Simulation summary

Formula	Space group	Theory	Magnetic moment [μB per formula unit]
Bi4(P2Se6)3	P-1	r²SCAN+rVV10	0.00